Simulation summary

In4Al3NSb6 (space group R3m, No. 160) | PET-OMat-S (machine-learned potential) | volume of the conventional unit cell (hexagonal axes): 1293 Å³ | number of formula units Z: 3
Tl2Cd3Se4 (space group C2/c) | r2SCAN+rVV10 | volume of the conventional unit cell (36 atoms): 982.8 Å³
Ti6In2P (space group P-62m) | DFT (r2SCAN) | volume of the conventional unit cell: 158.8 Å³ | number of atoms in the cell: 9
Na3LiFeH6 (space group R-3m) | DFT (r2SCAN) | volume of the conventional unit cell (hexagonal axes, Z = 3): 381.2 Å³
LaCdIn (space group P6_3mc, No. 186) | PET-MAD-S 1.6 (machine-learned potential) | volume of the conventional unit cell: 165.2 Å³ | number of formula units Z: 2
HfMoC2 (space group R3m, No. 160) | DFT (r2SCAN) | volume of the conventional unit cell (hexagonal axes, 12 atoms): 136.9 Å³ | volume per atom: 11.41 Å³
AgMn2TlTe4 (space group I-42m) | DFT (LDA) | volume of the conventional unit cell: 491.5 Å³ | number of formula units Z: 2
Y2Mg3SiGe (space group P-1) | DFT (r2SCAN) | volume of the conventional unit cell (14 atoms): 312.8 Å³
MgPdCd (space group I4mm, No. 107) | DFT (r2SCAN) | volume of the conventional unit cell (Z = 2): 105.5 Å³
Sr2SCl2 (space group P-3m1, No. 164) | optB88-vdW (remark: doubtful: it relaxed to a cell whose proportions differ from the given one's by over 8%) | volume of the conventional unit cell (Z = 1): 142.6 Å³
NiPb2Bi2 (space group P4bm, No. 100) | DFT (r2SCAN) | volume of the conventional unit cell (10 atoms): 269.6 Å³
LaNiP (space group P63/mmc) | DFT (r2SCAN) | volume of the conventional unit cell: 229.9 Å³ | number of formula units Z: 4
K2O (space group I4/m, No. 87) | hybrid DFT (HSE06) | volume of the conventional unit cell: 775.4 Å³ | number of formula units Z: 8
columbite-type NiNb2O6 | DFT (PBE) | volume of the conventional unit cell (36 atoms): 409.7 Å³
Sn5GeC6 (space group P31m, No. 157) | DFT (PBEsol) | volume of the conventional unit cell: 182.0 Å³ | number of atoms in the cell: 12
Sr3LuBi3 (space group P2_13, No. 198) | r2SCAN+rVV10 | volume of the conventional unit cell: 957.3 Å³ | number of formula units Z: 4
Zr3MoN6 (space group C2/m) | DFT (r2SCAN) | volume of the conventional unit cell: 264.6 Å³ | number of formula units Z: 2
Ga2Te5 (space group I4/m, No. 87) | DFT (PBEsol) | volume of the conventional unit cell (Z = 2): 421.9 Å³
Zr7Ta3N5 (space group P4mm, No. 99) | DFT (r2SCAN) | volume of the conventional unit cell: 222.4 Å³ | number of atoms in the cell: 15
La2SSe2 (space group Immm, No. 71) | DFT (PBEsol) | volume of the conventional unit cell (10 atoms): 326.2 Å³ | volume per atom: 32.62 Å³
Ga2Se5 (space group C2/m, No. 12) | r2SCAN+rVV10 | volume of the conventional unit cell: 348.2 Å³ | number of atoms in the cell: 14
Tl3InZr2O10 (space group Pmc2_1, No. 26) | DFT (r2SCAN) | volume of the conventional unit cell: 436.8 Å³ | number of formula units Z: 2
VPd3Cu2 (space group P4/mmm, No. 123) | MS-PBEl | volume of the conventional unit cell (6 atoms): 80.18 Å³
PdTeSe (space group P3m1, No. 156) | r2SCAN+rVV10 | volume of the conventional unit cell (3 atoms): 65.94 Å³ | volume per atom: 21.98 Å³